{"formula": "RhNi₄ intermetallic", "sg": "No. 139", "xc": "rVV10", "single-crystal elastic constant C13 [GPa]": 161.3, "single-crystal elastic constant C33 [GPa]": 256.1, "single-crystal elastic constant C44 [GPa]": 132.3, "maximum local spin moment [μB]": 0.749, "atomic orbital magnetic moment (most magnetic element) [μB]": 0.060, "ν (Hill average)": 0.295}
{"formula": "lithium cobalt nitride Li₂CoN", "sg": "No. 164", "xc": "r2SCAN meta-GGA", "magnetic moment [μB/atom]": 0.0}
{"formula": "holmium rhodium silicide HoRhSi", "sg": "No. 62", "xc": "r2SCAN meta-GGA", "shortest Rh–Si distance [angstrom]": 2.46, "shortest Ho–Rh distance [angstrom]": 2.94}
{"formula": "scandium iridium oxide Sc₃IrO", "sg": "No. 167", "xc": "r2SCAN meta-GGA", "Drude plasma frequency [eV]": 2.93, "square root of the mean-square Fermi velocity [×10⁵ m/s]": 2.43, "interconnect figure of merit ρλ [×10⁻¹⁶ Ω m²]": 15.3, "lowest Drude plasma frequency [eV]": 2.45, "maximum plasma frequency [eV]": 3.13, "electrical resistivity times electron mean free path (ρ·λ) for transport along the best axis [×10⁻¹⁶ Ω m²]": 13.6}
{"formula": "Ta2Pd3Au4", "sg": "C2/m", "xc": "DFT (PBEsol)", "enthalpy of formation [eV/atom]": -0.3}
{"formula": "Zn₂SnSiN₄", "sg": "No. 31", "xc": "r²SCAN + SOC", "intrinsic σ/τ along the a axis at 900 K [×10¹⁸ per Ω m s]": 0.00051, "intrinsic σ/τ along b at 900 K [×10¹⁸ per Ω m s]": 0.00030, "undoped electrical conductivity over relaxation time along the c axis at 900 K [×10¹⁸ per Ω m s]": 0.00037}
{"formula": "VRh₅Ga₄ intermetallic", "sg": "No. 65", "xc": "r2SCAN meta-GGA", "vanadium 3d occupation number per atom": 3.7, "V 3d-band center vs. EF (occupied states) [eV]": -2.16, "rhodium 4d occupation number per atom": 8.4, "Rh 4d-band center vs. EF (occupied states) [eV]": -3.15, "gallium 4s occupation number per atom": 1.0, "Ga 4s-band center vs. EF (occupied states) [eV]": -8.20}
{"formula": "IrBiSb", "sg": "P21/c", "xc": "r2SCAN meta-GGA", "ρ [g/cm^3]": 12.19, "ΔE vs. competing phases [meV/atom]": -17, "cohesive energy [eV/atom]": 4.25}